DFT results

With r2SCAN, we obtain for the 189Os Mössbauer effect in H7LiMg2Os (space group P6_3/mmc) an Os IS (vs. 189Ir source) of 0.07 mm/s.
Calculations on the 189Os Mössbauer effect in Gd3Ge13Os4 (space group Pm-3n) with r2SCAN yield an Os IS (vs. 189Ir source) of 0.34 mm/s.
Calculations on the 189Os Mössbauer effect in Na2O6OsRb2 (space group C2/m) with r2SCAN yield an Os IS (vs. 189Ir source) of -2.78 mm/s.
Calculations on the 189Os Mössbauer effect in Br5CK2OOs (space group Pnma) with r2SCAN+rVV10 yield an Os IS (vs. 189Ir source) of 0.62 mm/s.
Calculations on the 189Os Mössbauer effect in Cl7Cs3Os (space group P4/mbm) with r2SCAN+rVV10 yield an Os IS (vs. 189Ir source) of 0.95 mm/s.
With r2SCAN+rVV10, we obtain for the 189Os Mössbauer effect in C14H12Cl2N2O2Os (space group C2/c) an Os IS (vs. 189Ir source) of 0.25 mm/s.
With r2SCAN, we obtain for the 189Os Mössbauer effect in B4HoOs (space group Pbam) an Os IS (vs. 189Ir source) of 0.12 mm/s.
Calculations on the 189Os Mössbauer effect in F7Os (space group P-1) with r2SCAN+rVV10 yield an Os IS (vs. 189Ir source) of -1.45 mm/s.
Calculations on the 189Os Mössbauer effect in Ho3Os4Si13 (space group Pm-3n) with r2SCAN yield an Os IS (vs. 189Ir source) of -0.34 mm/s.